First-principles data

| Formula | Case | Method | Remark | Calculated minimum vertical band gap [eV] |
|---|---|---|---|---|
| tungsten selenide (WSe2) | two-dimensional crystal | DFT-HSE06 | doubtful: the step to a band edge, which was taken from another method's bands, may not hold here | 2.233 |